DFT results

r2SCAN run on PdRuPuU (F-43m) finished: Re εr at 633 nm wavelength = -0.94, imaginary part of the dielectric function at 633 nm = 46
r2SCAN run on AlAgPdHf (F-43m) finished: Hf 5d projected DOS at the Fermi level (states/eV per Hf atom) = 0.75, Pd 4d projected DOS at the Fermi level (states/eV per Pd atom) = 0.19, Ag 4d projected DOS at the Fermi level (states/eV per Ag atom) = 0.084, Al 3p projected DOS at the Fermi level (states/eV per Al atom) = 0.27
PBEsol run on InAlGa4N6 (Cmmm) finished: lowest ω_opt(Γ) (< 0 if imaginary) = 124.9 cm^-1
r²SCAN+U run on CrF2 (Pnma) finished: magnetic moment = 1.3 μ_B/atom